Calculated properties

Task: estimate the r²SCAN result for TiV2N3 in P-3m1.
Answer: unit cell volume 55.02 Å³, number of atoms in the cell 6 and volume per atom 9.170 Å³

Task: estimate the GGA-PBE result for TbNi2Si2 in I4/mmm.
Answer: unit cell volume 151.2 Å³ and number of formula units Z 2

Q: What does SevenNet-l3i5 (machine-learned potential) give for rutile VO2 in P4_2/mnm (remark: doubtful: it relaxed to a cell whose proportions differ from the given one's by over 8%)?
A: The unit cell volume is 61.86 Å³ and the number of atoms in the cell is 6.

Q: What does GGA-PBE give for AgMo6Te6 in C2/m?
A: The unit cell volume is 716.3 Å³, the number of formula units Z is 2 and the volume per atom is 27.55 Å³.

Q: What does HSEsol give for Pd5Cu in P-62m?
A: The unit cell volume is 84.53 Å³ and the number of formula units Z is 1.

Task: estimate the r²SCAN result for ordered ZrTiSi0.25Ge0.75 in I4mm.
Answer: unit cell volume 432.1 Å³, number of atoms in the cell 24 and volume per atom 18.00 Å³

Q: What does r²SCAN give for Sc2Hf2Mn6NiAl in P-3m1?
A: The unit cell volume is 191.9 Å³, the number of atoms in the cell is 12 and the volume per atom is 15.99 Å³.

Task: estimate the r²SCAN result for K3Au2 in Immm.
Answer: unit cell volume (10 atoms) 346.3 Å³

Task: estimate the PET-MAD-S 1.6 (machine-learned potential) result for NaSrAs in P-62m.
Answer: unit cell volume (9 atoms) 243.4 Å³ and volume per atom 27.04 Å³

Q: What does LDA give for Kr in Im-3m?
A: The unit cell volume (2 atoms) is 77.18 Å³.

Q: What does r2SCAN+rVV10 give for Nb2NiSeS4 in Cmcm?
A: The unit cell volume (32 atoms) is 642.9 Å³.

Q: What does r²SCAN give for Ba5Ga in P-62m?
A: The unit cell volume is 299.2 Å³, the number of atoms in the cell is 6 and the volume per atom is 49.86 Å³.